Within mBJ, SrLaScSnO6 in R3 is found to have a calculated band gap of 4.56 eV.
Within r²SCAN, UGe2 in Cmmm is found to have a states at the Fermi level of 0.54 per eV per atom.
Within r2SCAN+rVV10, ZnIn2Se4 in I-4 is found to have an elastic constant (C11) of 53.5 GPa, an elastic constant (C12) of 32.8 GPa, an elastic constant (C13) of 29.7 GPa, an elastic constant (C33) of 54.8 GPa, an elastic constant (C44) of 27.9 GPa and an elastic constant (C66) of 31.9 GPa.
Within r²SCAN, CaSc5Pd6 in Cmmm is found to have an electrons per atom (filled shells, Sc 3d) of 1.7, a band centre from the Fermi level (filled shells, Sc 3d) of -2.37 eV, an electrons per atom (filled shells, Pd 4d) of 9.3 and a band centre from the Fermi level (filled shells, Pd 4d) of -3.57 eV.
Within r²SCAN, Pd5Au4In in P4/mmm is found to have an absorption of a small sphere in water (400 to 700 nm) of 22 μm²/μm³ and an absorption of a small sphere in water (700 to 1350 nm) of 4.2 μm²/μm³.
Y2W2O7 in I41/a was studied in r2SCAN+U, where its net magnetic moment equals 0.36 μB/atom.
CaBi2 in Cmcm was studied in r2SCAN+rVV10, where its formation energy equals -0.64 eV/atom.
Within r2SCAN+U, Ca3PuTi4O12 in Pm is found to have a net magnetic moment of 0.30 μB/atom.
Within r²SCAN, Nb2MoCN2 in P-6m2 is found to have a shear modulus of 231 GPa and a Young's modulus of 565 GPa.
Within r2SCAN+rVV10, GaAlAs2O8 in P-31m is found to have a bulk modulus of 225 GPa.
Within r²SCAN, Ca2LaAu2 in Pmmn is found to have an absorption of a small sphere in water (400 to 700 nm) of 46 μm²/μm³ and an absorption of a small sphere in water (700 to 1350 nm) of 6.5 μm²/μm³.
Ni2CrSe6 in C2/m was studied in r2SCAN+rVV10, where its field gradient Vzz (Ni) equals 0.85 ×10²¹ V/m², its field gradient's asymmetry (Ni) equals 0.32, its quadrupole coupling size (Ni) equals 3.34 MHz, its highest NQR line (Ni) equals 1.70 MHz, its field gradient Vzz (Cr) equals 0.76 ×10²¹ V/m² and its field gradient's asymmetry (Cr) equals 0.59.
Within BEEF-vdW, Sn5Ge6Si5 in P3m1 is found to have a density of states within about 0.4 eV of the Fermi level of 0.129 states/eV per atom.
Within r2SCAN+rVV10, RbHgF in P4/nmm is found to have a formation energy of -1.84 eV/atom.
RaVSeS2 in Amm2 was studied in r2SCAN+rVV10, where its nearest neighbours (V–S) equals 2.34 Å, its nearest neighbours (V–Se) equals 2.54 Å and its nearest neighbours (Ra–S) equals 3.40 Å.
Within r2SCAN+rVV10 shifted to the HSE06 gap, Sn2TeSe6 in C2/m is found to have a refractive index at 589 nm (at 39° from c) of 3.23, a refractive index at 589 nm (along b) of 3.39 and a refractive index at 589 nm (at 26° from a) of 3.45.
Within r2SCAN + spin-orbit coupling, hole-type charge carriers in Li2PtH2 in Immm (remark: The undoped crystal's own electrons and holes change the coefficient by 10 μV/K or more up to 10²¹ per cm³ at 300 K, up to 10²¹ at 600 K and up to 10²¹ at 900 K, and the second set's often at heavier doping and lower temperature too. Those values hang on the overlap, and on giving electrons and holes the same relaxation time. r2SCAN can close a real gap. HSE06 gives these bands no gap) is found to have a highest power factor over relaxation time (300 K) of 1.1 ×10¹⁰ W/(m K² s), a highest power factor over relaxation time (600 K) of 4.6 ×10¹⁰ W/(m K² s) and a highest power factor over relaxation time (900 K) of 6.2 ×10¹⁰ W/(m K² s).
V3O5F in Pmn2_1 was studied in r2SCAN+U, where its mean Bader basin volume (V) equals 7.2 Å³, its mean Bader basin volume (O) equals 11.8 Å³ and its mean Bader basin volume (F) equals 11.5 Å³.
Within r2SCAN+rVV10, the (001) surface of CdIn2SiAs4 in I-42m (ending in half a plane of In over 2 As, from the bulk band edges) is found to have a surface ionization energy of 4.81 eV.
KInO2 in R-3m was studied in r²SCAN, where its net magnetic moment equals 0.00 μB/atom.
Within r²SCAN, the 197Au Mössbauer spectrum of MgAu2In in Fm-3m is found to have a quadrupole splitting (Au) of 0.00 mm/s.
YFe2Al3 in Cmcm was studied in r²SCAN, where its calculated band gap equals 0.00 eV.
LaMg3 (111) on top of MgF2 (101), fit 2 was studied in r2SCAN+rVV10 with HSE06 band edges (remark: this method failed a lab check: a barrier's change between two metals on one substrate), where its electron barrier equals 1.65 eV and its hole barrier equals 7.98 eV.
Ir2PtNi in I-4m2 (+1.5% (001) biaxial strain, out-of-plane dimension fixed) was studied in HSE, where its density of states within about 0.2 eV of the Fermi level equals 0.874 states/eV per atom, its mean Fermi velocity equals 4.379 10⁵ m/s, its energy relative to the unstrained cell equals 13.46 meV/atom and its mean in-plane stress, positive in tension equals 10.16 GPa.